Calculated properties

TiNbGe2Si2 (C2) was studied in PET-OMat-S (machine-learned potential), where its volume of the unit cell (Z = 2) equals 184.9 Å³.

Within GGA-PBEsol, vacancy-ordered double perovskite potassium hexachlorotitanate is found to have a volume of the unit cell of 917.1 Å³ and a number of atoms in the cell of 36.

Within SevenNet-0 (machine-learned potential), NaPtTl2F6 (I4/mmm) (remark: doubtful) is found to have a volume of the unit cell (20 atoms) of 335.1 Å³ and a volume per atom of 16.76 Å³.

Within SCAN+rVV10, Ti2AuAl (I4/mmm) is found to have a volume of the unit cell of 126.2 Å³ and a number of formula units Z of 2.

rock-salt silver fluoride was studied in DFT-LDA, where its volume of the unit cell (Z = 4) equals 110.8 Å³ and its volume per atom equals 13.85 Å³.

Within r²SCAN, La3IrNi2Sn3 (P-62m) is found to have a volume of the unit cell (9 atoms) of 203.0 Å³.

Within r²SCAN, ReTc2C (P-6m2) is found to have a volume of the unit cell of 48.56 Å³, a number of atoms in the cell of 4 and a volume per atom of 12.14 Å³.

Within r²SCAN, W3TeS5 (Pnma) is found to have a volume of the unit cell (Z = 4) of 752.8 Å³ and a volume per atom of 20.91 Å³.

Within r²SCAN, Ta4Nb4Tc (I4/mmm) is found to have a volume of the unit cell (18 atoms) of 314.8 Å³.

Within SevenNet-l3i5 (machine-learned potential), platinum(II) sulfide (P4_2/m) is found to have a volume of the unit cell of 280.8 Å³, a number of atoms in the cell of 16 and a volume per atom of 17.55 Å³.

SnSi6C (P3m1) was studied in GGA-PBEsol, where its volume of the unit cell equals 151.9 Å³, its number of atoms in the cell equals 8 and its volume per atom equals 18.99 Å³.

Within r²SCAN, Tl2CdF4 (Pnnm) is found to have a volume of the unit cell (Z = 2) of 277.3 Å³.

Within r2SCAN+rVV10, TlLaSeS (R3m) is found to have a volume of the unit cell (hexagonal axes, Z = 3) of 363.1 Å³ and a volume per atom of 30.26 Å³.

Within GAM, NaAg3ZrSe4 (P-43m) is found to have a volume of the unit cell (Z = 1) of 277.2 Å³ and a volume per atom of 30.80 Å³.

MnGa2Al6 (P-62m) was studied in r2SCAN-L, where its volume of the unit cell (Z = 1) equals 138.7 Å³.

Within r²SCAN, InGa2PAs2 (P3m1) is found to have a volume of the unit cell of 142.4 Å³ and a number of atoms in the cell of 6.